Simulation summary

Task: estimate the r²SCAN result for TiFeCuAl (space group No. 216).
Answer: density of electronic states at ε_F 0.60 per eV per atom

Q: What does r2SCAN+rVV10 give for CsRb2TlCl6 (space group No. 148)?
A: The avg. Bader vol. (Cs) is 37.7 Å³, the avg. Bader vol. (Rb) is 29.1 Å³, the avg. Bader vol. (Tl) is 17.5 Å³ and the avg. Bader vol. (Cl) is 35.4 Å³.